Calculated properties

Crystal	Space group	Method	E_b (hydrogenic donor) [meV]	Donor Bohr radius [Å]	Static dielectric constant for point-charge screening
BeZn3Se4	#215	LDA	21.5	35.1	9.5
SrMgTe2	P2/m	r2SCAN+rVV10	64.6	12.0	9.3